Compound; Symmetry; Theory; Result
Zr2OsSi2; P4/mbm, No. 127; r2SCAN; "N_4d(E_F) of Zr in states/(eV·Zr atom) 0.43; N_5d(E_F) of Os in states/(eV·Os atom) 0.31; N_3p(E_F) of Si in states/(eV·Si atom) 0.061"
CaLaPd5Sb2; P4/mmm, No. 123; r2SCAN; "N_3d(E_F) of Ca in states/(eV·Ca atom) 0.080; N_5d(E_F) of La in states/(eV·La atom) 0.35; N_4f(E_F) of La in states/(eV·La atom) 0.058; N_4d(E_F) of Pd in states/(eV·Pd atom) 0.14; N_5s(E_F) of Sb in states/(eV·Sb atom) 0.022; N_5p(E_F) of Sb in states/(eV·Sb atom) 0.22"
RhPt3Cu; P21/m, No. 11; r2SCAN; "N_4d(E_F) of Rh in states/(eV·Rh atom) 1.90; N_5d(E_F) of Pt in states/(eV·Pt atom) 1.18; N_3d(E_F) of Cu in states/(eV·Cu atom) 0.36"
ordered LaAu2Ge0.5Si1.5; P-4m2, No. 115; r2SCAN; "N_5d(E_F) of La in states/(eV·La atom) 0.44; N_4f(E_F) of La in states/(eV·La atom) 0.082; N_5d(E_F) of Au in states/(eV·Au atom) 0.093; N_4s(E_F) of Ge in states/(eV·Ge atom) 0.045; N_4p(E_F) of Ge in states/(eV·Ge atom) 0.24; N_3p(E_F) of Si in states/(eV·Si atom) 0.28"
Mg3MnNi2; Fd-3m, No. 227; r2SCAN; "N_3d(E_F) of Mn in states/(eV·Mn atom) 0.47; N_3d(E_F) of Ni in states/(eV·Ni atom) 0.62"
La2MgGa; P4/mmm; r2SCAN; "N_5d(E_F) of La in states/(eV·La atom) 1.35; N_4f(E_F) of La in states/(eV·La atom) 0.16; N_4s(E_F) of Ga in states/(eV·Ga atom) 0.046; N_4p(E_F) of Ga in states/(eV·Ga atom) 0.84"
Sr2PtCuGa4; Amm2, No. 38; r2SCAN; "N_4d(E_F) of Sr in states/(eV·Sr atom) 0.41; N_5d(E_F) of Pt in states/(eV·Pt atom) 0.24; N_3d(E_F) of Cu in states/(eV·Cu atom) 0.10; N_4s(E_F) of Ga in states/(eV·Ga atom) 0.056; N_4p(E_F) of Ga in states/(eV·Ga atom) 0.42"
Co3RhIr12; P4/mmm, No. 123; r2SCAN; "N_3d(E_F) of Co in states/(eV·Co atom) 0.80; N_4d(E_F) of Rh in states/(eV·Rh atom) 0.82; N_5d(E_F) of Ir in states/(eV·Ir atom) 0.79"
La2Co3CuAs4; P-4m2, No. 115; r2SCAN; "N_5d(E_F) of La in states/(eV·La atom) 0.24; N_4f(E_F) of La in states/(eV·La atom) 0.077; N_3d(E_F) of Co in states/(eV·Co atom) 0.52; N_3d(E_F) of Cu in states/(eV·Cu atom) 0.062; N_4s(E_F) of As in states/(eV·As atom) 0.020; N_4p(E_F) of As in states/(eV·As atom) 0.18"
HfTiMnRu; F-43m, No. 216; r2SCAN; "N_5d(E_F) of Hf in states/(eV·Hf atom) 0.30; N_3d(E_F) of Ti in states/(eV·Ti atom) 0.42; N_3d(E_F) of Mn in states/(eV·Mn atom) 1.37; N_4d(E_F) of Ru in states/(eV·Ru atom) 0.29"
BaSr2Ni; Cmcm, No. 63; r2SCAN+rVV10; "N_5d(E_F) of Ba in states/(eV·Ba atom) 0.64; N_4d(E_F) of Sr in states/(eV·Sr atom) 0.44; N_3d(E_F) of Ni in states/(eV·Ni atom) 0.18"
ZrTi2; Cmcm, No. 63; r2SCAN; "N_4d(E_F) of Zr in states/(eV·Zr atom) 0.55; N_3d(E_F) of Ti in states/(eV·Ti atom) 0.87"